Computed values

## Zn3NaF7 [C2/c, No. 15]
r2SCAN + SOC results
valence-band spin splitting Δv: 0.00 meV
k-linear spin-splitting coefficient of the valence band: 0.00 eV Å
magnitude of the conduction-band spin splitting: 0.00 meV
spin-splitting strength α in the conduction band: 0.00 eV Å

## Na4SrBr6 [Cmcm]
r2SCAN + SOC results
valence-band spin splitting Δv: 0.00 meV
k-linear spin-splitting coefficient of the valence band: 0.00 eV Å
magnitude of the conduction-band spin splitting: 0.00 meV
spin-splitting strength α in the conduction band: 0.00 eV Å

## CsSrN9 [C2/c, No. 15]
r2SCAN + SOC results
valence-band spin splitting Δv: 0.00 meV
k-linear spin-splitting coefficient of the valence band: 0.00 eV Å
magnitude of the conduction-band spin splitting: 0.00 meV
spin-splitting strength α in the conduction band: 0.00 eV Å

## NaBr·2H2O [P21/c, No. 14]
r2SCAN + SOC results
valence-band spin splitting Δv: 0.00 meV
k-linear spin-splitting coefficient of the valence band: 0.00 eV Å
magnitude of the conduction-band spin splitting: 0.00 meV
spin-splitting strength α in the conduction band: 0.00 eV Å

## K6O5PCl [F-43m, No. 216]
r2SCAN + SOC results
valence-band spin splitting Δv: 0.00 meV
magnitude of the conduction-band spin splitting: 0.00 meV

## BaK4P2S8 [Ibam, No. 72]
r2SCAN + SOC results
valence-band spin splitting Δv: 0.00 meV
k-linear spin-splitting coefficient of the valence band: 0.00 eV Å
magnitude of the conduction-band spin splitting: 0.00 meV
spin-splitting strength α in the conduction band: 0.00 eV Å

## RbAtBr4 [C2/c]
r2SCAN + SOC results
valence-band spin splitting Δv: 0.00 meV
k-linear spin-splitting coefficient of the valence band: 0.00 eV Å
magnitude of the conduction-band spin splitting: 0.00 meV
spin-splitting strength α in the conduction band: 0.00 eV Å

## TiLu2O5 [Cmcm, No. 63]
r2SCAN + SOC results
valence-band spin splitting Δv: 0.00 meV
k-linear spin-splitting coefficient of the valence band: 0.00 eV Å
magnitude of the conduction-band spin splitting: 0.00 meV
spin-splitting strength α in the conduction band: 0.00 eV Å